Compound; Space group; Case; Theory; Remark; Result
SrF2(111)/SrZn2P2(0001) stack; -; -; r2SCAN+rVV10 with HSE06 band edges; -; "valence-band offset (SrF2 minus SrZn2P2) -5.84 eV; conduction-band offset (SrF2 minus SrZn2P2) 1.78 eV"
Ni2Pt9Ag; P4/mmm, tetragonal; -; DFT (r2SCAN); -; maximum spin moment within an atomic sphere 1.08 μ_B
Ca3Pd3Cu; Cmcm, orthorhombic; -; DFT (r2SCAN); -; "elastic shear modulus 24.6 GPa; modulus of elasticity in tension 65.5 GPa; Poisson ratio (ν) 0.33; ρ 5.55 g/cc; B 64.8 GPa; universal anisotropy index (5G_V/G_R + K_V/K_R − 6) 0.14"
LaCoP; I41md, tetragonal; (001) biaxial strain, ε = -0.8%; hybrid DFT (HSE06); -; "DOS within ~0.2 eV of E_F 0.482 states/eV per atom; strain energy per atom 1.679 meV/atom; avg. in-plane stress (+ = tension) -1.659 GPa"
monoclinic NdNbO4; -; -; DFT (r2SCAN); without LO-TO splitting; highest Γ-point phonon frequency 810 cm^-1
MoN2; P-6m2, hexagonal; -; HSE06 + SOC; -; "a-axis electrical conductivity per relaxation time σ/τ of the undoped material at 600 K 5.7e-05 ×10¹⁸ per Ω m s; a-axis electrical conductivity per relaxation time σ/τ of the undoped material at 900 K 0.0049 ×10¹⁸ per Ω m s; undoped electrical conductivity over relaxation time along the c axis at 600 K 4.1e-05 ×10¹⁸ per Ω m s; undoped electrical conductivity over relaxation time along the c axis at 900 K 0.0035 ×10¹⁸ per Ω m s"
CsAgF2; R-3m; -; PET-MAD-S 1.6+D3(BJ) (machine-learned potential); without LO-TO splitting; highest Γ-point phonon frequency 493 cm^-1
VMoNi14; Imm2, orthorhombic; -; DFT (r2SCAN); -; DOS within ~0.4 eV of E_F 1.449 states/eV per atom
SrMoON2; P1, triclinic; -; DFT (r2SCAN); -; VB1–VB2 splitting 0.16 eV
ordered InP0.5As0.5; Pmn21, orthorhombic; (100) facet, 10.6 Å thick; MGGAC; -; E_vac − E_CBM 4.13 eV
SrAg2Y; Fm-3m, cubic; -; DFT-PBEsol; -; "lowest optical phonon frequency at Γ (imaginary shown as negative) 61.74 cm^-1; electronic mean free path at room temperature 6.306 nm"
BaGeO3(001)/AgScSe2(10-12) interface; -; -; r2SCAN+rVV10; -; "ideal work of separation 0.89 J/m^2; shortest film–substrate distance 2.05 angstrom; interface dipole potential step ΔV -2.65 eV"
SrCa2Al6; P6/mmm, hexagonal; -; DFT (r2SCAN); -; "elastic shear modulus 34.6 GPa; modulus of elasticity in tension 81.2 GPa; Poisson ratio (ν) 0.17; ρ 2.51 g/cc; B 31.0 GPa; universal anisotropy index (5G_V/G_R + K_V/K_R − 6) 3.6"
ordered Sn0.5Si0.5O2; I-4, tetragonal; (001) biaxial strain, ε = +3%; DFT (r2SCAN); -; calculated bandgap energy 3.95 eV
C10H8Cl3N3OS; P-1, triclinic; -; r2SCAN+rVV10; -; "elastic shear modulus 6.0 GPa; modulus of elasticity in tension 15.7 GPa; Poisson ratio (ν) 0.30; ρ 1.82 g/cc; B 12.3 GPa; universal anisotropy index (5G_V/G_R + K_V/K_R − 6) 6.4"
CdSnSe2; P-1, triclinic; neutral Sn_{i} center, pure-element reservoirs, 24-atom supercell; DFT-PBEsol; -; ΔE_f 2.34 eV